Calculated properties

According to r2SCAN, La2MgNi2 [P4/mbm, No. 127] has an electrons per atom (filled shells, La 5d) of 2.6, a band centre from the Fermi level (filled shells, La 5d) of -1.93 eV, an electrons per atom (filled shells, La 4f) of 0.2, a band centre from the Fermi level (filled shells, La 4f) of -1.38 eV, an electrons per atom (filled shells, Ni 3d) of 8.9 and a band centre from the Fermi level (filled shells, Ni 3d) of -1.67 eV.
According to r2SCAN, Zr2NiGa3 [Cm, No. 8] has a permittivity at 633 nm (ε1) of 5.3 and a permittivity at 633 nm (ε2) of 17.
At the rVV10 level, Mg2H2O3 [P-3m1, No. 164] shows a calculated band gap of 3.7 eV.
At the HISS level, the (010) surface of AgSn2As3 [Cc] (12.8 Å film) shows a calculated band gap of 0.3 eV.